With DFT-PBEsol, we obtain for PtTiGeSi in Pmn21, No. 31 a unit cell volume (8 atoms) of 125.7 Å³.